Calculated properties

- Y₃Fe₈Al (R3m, no. 160): r2SCAN magnetic moment per formula unit 16.43 μB
- RaCu₂S₂ (I4/mmm, no. 139): HSEsol total magnetic moment per formula unit 0.00 μB